Calculated properties

At the DFT (r2SCAN) level, triclinic FeZnC2O6 (P-1) (remark: other calculations of this phase find no net moment) shows a total spin moment of 4.0 μB/formula unit.

At the r2SCAN+rVV10 level, monoclinic Ba3PN (P21/c) shows a total spin moment of 0.00 μB/formula unit.

At the DFT-PBE level, CrMnGe (Ima2) (remark: another spin order may be lower) shows a total spin moment of 0.71 μB/formula unit.

According to DFT-PBEsol, Sr7Mg16CdP16 (P-3m1) has a total spin moment of 0.00 μB/formula unit.

According to DFT (r2SCAN), orthorhombic Cr5Rh6Ir (Immm) has a total spin moment of 0.00 μB/formula unit.

At the r2SCAN+U level, rhombohedral CoAl3O6 (R-3c) shows a total spin moment of 0.00 μB/formula unit.

At the r2SCAN+rVV10 level, Ba2FeO2F2 (I4/mmm) (remark: another spin order may be lower) shows a total spin moment of 3.90 μB/formula unit.

At the DFT (r2SCAN) level, orthorhombic MgInBr3 (Pnma) shows a total spin moment of 0.00 μB/formula unit.

According to PBE+D3, rhombohedral ScTiAsSe2 (R3m) has a total spin moment of 0.00 μB/formula unit.

According to r2SCAN+rVV10, NpPd2Sb (Cm) has a total spin moment of 0.00 μB/formula unit.

At the DFT (r2SCAN) level, cubic CuMn5S8 (F-43m) shows a total spin moment of 10.00 μB/formula unit.

According to DFT (r2SCAN), trigonal Hf2NiGe2PS (P-3m1) has a total spin moment of 0.00 μB/formula unit.

At the DFT (r2SCAN) level, Fe9Co3O16 (P-4m2) shows a total spin moment of 25.00 μB/formula unit.

At the DFT-PBE level, cubic CoTi (Pm-3m) shows a total spin moment of 0.87 μB/formula unit.

At the DFT (r2SCAN) level, orthorhombic Sc2Mo (Cmme) shows a total spin moment of 0.00 μB/formula unit.

At the r2SCAN+rVV10 level, rhombohedral sodium yttrium chloride (Na3YCl6) (R-3) shows a total spin moment of 0.00 μB/formula unit.

At the DFT-PBEsol level, CaMn2O5 (Pmmn) shows a total spin moment of 0.00 μB/formula unit.

At the DFT (r2SCAN) level, Mn2BeAs2 (P42/nmc) shows a total spin moment of 0.00 μB/formula unit.

According to HSE12s, tetragonal CoPdNi2 (P4/mmm) (remark: doubtful: the cells may be in different spin or electronic states, so their differences needn't come from the stated change) has a total spin moment of 3.99 μB/formula unit.

According to r2SCAN+rVV10, orthorhombic indium fluoride (InF3) (Pnma) has a total spin moment of 0.00 μB/formula unit.